Computed values

In2GaAl3P6 [C2, #5], neutral Al_In (site 1 of 2), 36-atom cell, μi = μi(pure element)
functional: SOGGA
remark: doubtful: it includes the strain energy of another functional's geometry
defect formation enthalpy ΔHf: -0.59 eV

KCaP [P4/nmm, #129]
functional: PET-MAD-S 1.6 (machine-learned potential)
frequency of the lowest Γ-point optical mode (negative values denote imaginary frequencies): 60.34 1/cm

C18H10CrN2O6 [P-1, #2]
functional: r2SCAN+rVV10
E_hull: 376 meV per atom
E_coh: 5.42 eV/atom
ρ_calc: 1.66 g/cm³

ordered Mg0.25Hg0.75Se0.5Te0.5 [Cmm2, #35]
functional: r²SCAN
remark: without LO-TO splitting
highest-frequency Γ mode without LO–TO splitting: 281 1/cm

K2CdZn2GeTe6 [C2/c, #15]
functional: r²SCAN
G-modulus: 9 GPa
E-modulus: 23 GPa

bixbyite In2O3 [Ia-3, #206], nearest-neighbor Si_In–Si_In pair
functional: PBE0
binding energy of the complex for Si_In^{+1} + Si_In^{+1} ⇌ (Si_In-Si_In)^{+2} (energy cost of separating the pair): 0.54 eV

c-BN(001) covered by GdB6
functional: r2SCAN with HSE06 band edges
remark: this method failed its lab check; 4f levels left out
n-SBH: 2.79 eV
p-SBH: 2.99 eV

C10H28Co2N2O18 [P-1, #2]
functional: HSE
maximum absolute site-projected moment within Co spheres: 2.63 μ_B

Lu2ZnN [Cmcm, #63]
functional: r²SCAN
mean atomic volume: 17.2 Å³ per atom

Zr2CS MAX phase
functional: r²SCAN
phonon-limited resistivity at 300 K along the most conductive direction (r2SCAN): 13.40 micro-ohm cm

LiZnInN2 [P-4m2]
functional: HSE
mean atomic volume: 11.9 Å³ per atom

YCu3Zn [I4mm, #107]
functional: r²SCAN
calculated energy band gap: 0.00 eV

CdI2-type GeS2
functional: PBEsol, with HSE06's band energies
electron mobility weighted by the density-of-states effective mass to the power 3/2: 180 cm² V⁻¹ s⁻¹
electron mobility along [001] (tetragonal) or [0001] (trigonal or hexagonal): 35 cm² V⁻¹ s⁻¹

Zr3Al4C6 [R-3m, #166]
functional: r²SCAN
interband imaginary permittivity ε″ at 3 eV: 7.0
interband imaginary permittivity ε″ at 5 eV: 7.0

Ti3MnRh4 [P4/mmm]
functional: r²SCAN
ρ_calc: 8.70 g/cm³

thio-LISICON Li4GeS4
functional: r²SCAN
electron density-of-states effective mass: 1.3 m_0
conduction-band effective DOS at 300 K: 3.7e+19 cm⁻³
energy difference between the first and second conduction bands: 0.04 eV
hole effective mass: 1.6 m_0
m*_DOS,h: 2.1 m_0
effective density of states for holes at T = 300 K: 7.6e+19 cm⁻³

NaAg4Cl5 [I4/mmm, #139]
functional: PET-MAD-S 1.6+D3(BJ) (machine-learned potential)
ΔHf: -0.96 eV/atom

Li2SrSiO4 [Ama2, #40]
functional: r2SCAN+U ΔSCF, scaled to measurement
est. first 4f-to-5d transition energy of Ce(III) in absorption: 3.41 eV

Li2S [Pnma, #62]
functional: r²SCAN
E_hull: 60 meV per atom
E_coh: 3.49 eV/atom
ρ_calc: 1.77 g/cm³
experiment: Li2S (Fm-3m): cohesive energy = 3.59 eV per atom (heats of formation); Li2S (cubic, Fm-3m): density = 1.64 g/cm³ (298 K)

K2ZnCl4 [Pna21, #33]
functional: r2SCAN+rVV10 and r2SCAN
⟨ε∞⟩: 2.53

cubic LaNiO3
functional: AM05+U
DOS within ~0.2 eV of EF: 0.213 states/eV per atom

Na2SiAs2 [Ibam, #72]
functional: r²SCAN
ΔE(VB1–VB2): 0.59 eV

Li2AlB2 [R-3m, #166]
functional: PBEsol with the coupling to phonons
linear specific heat coefficient: 5.01 mJ/(mol K²)

BaH2TeO2F4 [Pmn21, #31]
functional: r²SCAN
remark: signs depend on the cell's orientation
d15 coefficient: 10.7 pC/N
d24 coefficient: -24.8 pC/N
d31 coefficient: 0.3 pC/N
d32 coefficient: -6.3 pC/N
d33 coefficient: 3.6 pC/N